Simulation summary

formula & theory & remark & result \\
\hline
a-Te-Sb-Ge (33 at.% Sb and 5 at.% Ge, balance Te) & r2SCAN+rVV10 & a learned potential made the glass & specific heat capacity in the harmonic approximation at 500 K 0.201 J/g·K; specific heat capacity in the harmonic approximation at 600 K 0.202 J/g·K \\
amorphous Co-B alloy (13 at.% B, balance Co) & r2SCAN & a learned potential made the glass & specific heat capacity in the harmonic approximation at 100 K 0.230 J/g·K; specific heat capacity in the harmonic approximation at 150 K 0.318 J/g·K; specific heat capacity in the harmonic approximation at 200 K 0.367 J/g·K; specific heat capacity in the harmonic approximation at 250 K 0.397 J/g·K; specific heat capacity in the harmonic approximation at room temperature 0.417 J/g·K; specific heat capacity in the harmonic approximation at 400 K 0.439 J/g·K \\
amorphous tantalum zirconium lanthanum oxide (Ta0.43Zr0.35La0.22O2.105) & r2SCAN+rVV10 & a learned potential made the glass & specific heat capacity in the harmonic approximation at 500 K 0.398 J/g·K; specific heat capacity in the harmonic approximation at 600 K 0.411 J/g·K \\
amorphous silicon strontium calcium oxide (Si0.6Sr0.24Ca0.16O1.6) & r2SCAN+rVV10 & a learned potential made the glass & specific heat capacity in the harmonic approximation at 500 K 0.770 J/g·K; specific heat capacity in the harmonic approximation at 600 K 0.809 J/g·K \\
amorphous aluminum hafnium silicon oxide (Al0.53Hf0.29Si0.18O1.735) & r2SCAN+rVV10 & a learned potential made the glass & specific heat capacity in the harmonic approximation at 500 K 0.582 J/g·K; specific heat capacity in the harmonic approximation at 600 K 0.611 J/g·K \\
amorphous Ge49Sb15S36 & r2SCAN+rVV10 & a learned potential made the glass & specific heat capacity in the harmonic approximation at 500 K 0.371 J/g·K; specific heat capacity in the harmonic approximation at 600 K 0.374 J/g·K \\
a-Zr-Si-Hf-O (cation ratio Zr:Si:Hf = 49:35:16) & r2SCAN+rVV10 & a learned potential made the glass & specific heat capacity in the harmonic approximation at 500 K 0.556 J/g·K; specific heat capacity in the harmonic approximation at 600 K 0.580 J/g·K \\
a-Ge-S-Si (39 at.% S and 11 at.% Si, balance Ge) & r2SCAN+rVV10 & a learned potential made the glass & specific heat capacity in the harmonic approximation at 500 K 0.460 J/g·K; specific heat capacity in the harmonic approximation at 600 K 0.466 J/g·K \\
a-C-B (44 at.% B, balance C, ρ = 2.977 g/cm³) & r2SCAN+rVV10 & a learned potential made the glass; the glass is under strong stress & specific heat capacity in the harmonic approximation at 500 K 1.42 J/g·K; specific heat capacity in the harmonic approximation at 600 K 1.59 J/g·K \\
a-Zr-B-Si-P (20 at.% B, 15 at.% Si and 14 at.% P, balance Zr) & r2SCAN & a learned potential made the glass & specific heat capacity in the harmonic approximation at 100 K 0.197 J/g·K; specific heat capacity in the harmonic approximation at 150 K 0.273 J/g·K; specific heat capacity in the harmonic approximation at 200 K 0.321 J/g·K; specific heat capacity in the harmonic approximation at 250 K 0.351 J/g·K; specific heat capacity in the harmonic approximation at room temperature 0.371 J/g·K; specific heat capacity in the harmonic approximation at 400 K 0.396 J/g·K \\
amorphous Co65Nb20Fe15 & r2SCAN & a learned potential made the glass; some cells are partly ordered & specific heat capacity in the harmonic approximation at 100 K 0.220 J/g·K; specific heat capacity in the harmonic approximation at 150 K 0.291 J/g·K; specific heat capacity in the harmonic approximation at 200 K 0.325 J/g·K; specific heat capacity in the harmonic approximation at 250 K 0.344 J/g·K; specific heat capacity in the harmonic approximation at room temperature 0.355 J/g·K; specific heat capacity in the harmonic approximation at 400 K 0.367 J/g·K \\
a-Si0.746N0.254:H (33 at.% H, ρ = 1.855 g/cm³) & r2SCAN+rVV10 & a learned potential made the glass & specific heat capacity in the harmonic approximation at 500 K 1.11 J/g·K; specific heat capacity in the harmonic approximation at 600 K 1.18 J/g·K \\
amorphous Si81Al19 oxynitride with 48% N & r2SCAN+rVV10 & a learned potential made the glass & specific heat capacity in the harmonic approximation at 100 K 0.197 J/g·K; specific heat capacity in the harmonic approximation at 150 K 0.354 J/g·K; specific heat capacity in the harmonic approximation at 200 K 0.494 J/g·K; specific heat capacity in the harmonic approximation at 250 K 0.615 J/g·K; specific heat capacity in the harmonic approximation at room temperature 0.717 J/g·K; specific heat capacity in the harmonic approximation at 400 K 0.869 J/g·K \\
amorphous Si33As9Te58 & r2SCAN+rVV10 & a learned potential made the glass & specific heat capacity in the harmonic approximation at 500 K 0.268 J/g·K; specific heat capacity in the harmonic approximation at 600 K 0.271 J/g·K \\
a-Te-Ge-Sb (17 at.% Ge and 8 at.% Sb, balance Te) & r2SCAN+rVV10 & a learned potential made the glass & specific heat capacity in the harmonic approximation at 100 K 0.175 J/g·K; specific heat capacity in the harmonic approximation at 150 K 0.193 J/g·K; specific heat capacity in the harmonic approximation at 200 K 0.200 J/g·K; specific heat capacity in the harmonic approximation at 250 K 0.204 J/g·K; specific heat capacity in the harmonic approximation at room temperature 0.207 J/g·K; specific heat capacity in the harmonic approximation at 400 K 0.209 J/g·K \\